Computed values

## β-SrSi2 [I41/amd]
r2SCAN results
EFG tensor eigenvalue Vzz for Sr: -0.80 ×10²¹ V/m²
(Vxx − Vyy)/Vzz at the Sr site: 0.00
unsigned quadrupole coupling constant (QCC) of Sr: 5.87 MHz
frequency of the uppermost Sr NQR line: 0.978 MHz
EFG tensor eigenvalue Vzz for Si: 4.13 ×10²¹ V/m²
(Vxx − Vyy)/Vzz at the Si site: 0.80

## CoTa2As [P2_1/m]
r2SCAN results
EFG tensor eigenvalue Vzz for Co: -4.60 ×10²¹ V/m²
(Vxx − Vyy)/Vzz at the Co site: 0.41
unsigned quadrupole coupling constant (QCC) of Co: 46.7 MHz
frequency of the uppermost Co NQR line: 9.83 MHz
EFG tensor eigenvalue Vzz for As: -0.80 ×10²¹ V/m²
(Vxx − Vyy)/Vzz at the As site: 0.94

## NaFeO2 [P41212]
r2SCAN+U results
EFG tensor eigenvalue Vzz for Na: -1.25 ×10²¹ V/m²
(Vxx − Vyy)/Vzz at the Na site: 0.91
unsigned quadrupole coupling constant (QCC) of Na: 3.15 MHz
frequency of the uppermost Na NQR line: 1.78 MHz
EFG tensor eigenvalue Vzz for Fe: 1.85 ×10²¹ V/m²
(Vxx − Vyy)/Vzz at the Fe site: 0.25

## lithium permanganate (LiMnO4) [Cmcm]
r2SCAN results
EFG tensor eigenvalue Vzz for Li: -0.023 ×10²¹ V/m²
(Vxx − Vyy)/Vzz at the Li site: 0.60
unsigned quadrupole coupling constant (QCC) of Li: 0.022 MHz
frequency of the uppermost Li NQR line: 0.012 MHz
EFG tensor eigenvalue Vzz for Mn: -0.83 ×10²¹ V/m²
(Vxx − Vyy)/Vzz at the Mn site: 0.86

## Ni9FeY2 [Cmmm]
r2SCAN results
EFG tensor eigenvalue Vzz for Y: 6.85 ×10²¹ V/m²
(Vxx − Vyy)/Vzz at the Y site: 0.13
EFG tensor eigenvalue Vzz for Fe: 5.73 ×10²¹ V/m²
(Vxx − Vyy)/Vzz at the Fe site: 0.34

## Bi2Sr6AsN [P2_1/c]
r2SCAN+rVV10 results
EFG tensor eigenvalue Vzz for Bi: 11.1 ×10²¹ V/m²
(Vxx − Vyy)/Vzz at the Bi site: 0.91
unsigned quadrupole coupling constant (QCC) of Bi: 114 MHz
frequency of the uppermost Bi NQR line: 17.6 MHz
EFG tensor eigenvalue Vzz for As: 1.82 ×10²¹ V/m²
(Vxx − Vyy)/Vzz at the As site: 0.91

## VCoSe3 [Ama2]
r2SCAN+rVV10 results
EFG tensor eigenvalue Vzz for Co: -5.45 ×10²¹ V/m²
(Vxx − Vyy)/Vzz at the Co site: 0.48
unsigned quadrupole coupling constant (QCC) of Co: 55.4 MHz
frequency of the uppermost Co NQR line: 11.6 MHz
EFG tensor eigenvalue Vzz for V: 4.80 ×10²¹ V/m²
(Vxx − Vyy)/Vzz at the V site: 0.21

## Hf2AsS2 [R-3m]
r2SCAN+rVV10 results
EFG tensor eigenvalue Vzz for Hf: 1.14 ×10²¹ V/m²
(Vxx − Vyy)/Vzz at the Hf site: 0.00
unsigned quadrupole coupling constant (QCC) of Hf: 93.1 MHz
frequency of the uppermost Hf NQR line: 20.0 MHz
EFG tensor eigenvalue Vzz for As: -2.45 ×10²¹ V/m²
(Vxx − Vyy)/Vzz at the As site: 0.00